Calculated properties

In0.8125Ga0.1875As0.875Sb0.125/InAs0.5625Sb0.4375 on InP0.5Sb0.5(001) by HSE06+SOC (remark: a layer has next to no gap) -> electron barrier from the first layer into the second 0.197 eV, hole barrier from the first layer into the second -0.147 eV, calculated first layer's gap -0.016 eV, calculated second layer's gap 0.034 eV
Pt2S2SeTe (P3m1) by r2SCAN+rVV10 (remark: without LO-TO splitting) -> highest zone-center phonon frequency 322 cm-1
film of tetragonal Ba2Nb5O9(001) on cubic strontium sulfide (100) by r2SCAN+rVV10 -> shortest distance across 2.51 Å, interface dipole -0.00680 eV
AgF6GaMg (P-31c, No. 163), silver-on-magnesium antisite defect (Ag_Mg) by r2SCAN with HSE06 band edges (remark: further charges may be stable) -> transition level above valence band (0/-1) 1.66 eV, transition level below conduction band (0/-1) 2.90 eV, transition level above valence band (-1/-3) 4.48 eV, transition level below conduction band (-1/-3) 0.08 eV
Bi2CrSe6Tl3 (C2/m, No. 12) by r2SCAN+rVV10 -> magnetisation 0.11 T
HfSSe, sheet, two layers, turned 180°, Se over S by rev-vdW-DF2 -> binding energy of the two layers 0.196 J/m²
V2O5 (Cc), F on O's site, site 4a at 0.39 0.24 0.61 by r2SCAN with HSE06 band edges (remark: further charges may be stable) -> unpaired electrons (charge +1) 0.00, unpaired electrons (charge 0) 1
EuNpO3 (Pnma, No. 62) by r2SCAN -> mean electron effective mass 1.80 m_e
CGe2Nb2Y2 (I4/mmm, No. 139) by r2SCAN -> colour CIELAB (L*) 74, colour CIELAB (a*) 0.00, colour CIELAB (b*) 4, colour CIELAB (C*) 4
InO3Sc (P2/m, No. 10) by mTASK -> calculated smallest direct gap 3.517 eV
Br6Pb4Se (Imm2, No. 44) by r2SCAN+rVV10 -> field gradient Vzz (Se) -21.2 ×10²¹ V/m², field gradient's asymmetry (Se) 0.36
CaIn2Y2 (P4/mbm, No. 127) by r2SCAN -> nearest neighbours (In–In) 3.00 Å, nearest neighbours (Y–In) 3.17 Å, nearest neighbours (Ca–In) 3.35 Å